Calculated properties

| Formula | Functional | Remark | Electron barrier [eV] | Hole barrier [eV] |
|---|---|---|---|---|
| Pt(100) contact to ScF3(100) | r2SCAN+rVV10 with HSE06 band edges | this method failed a lab check: a barrier's change between two metals on one substrate | 2.59 | 6.20 |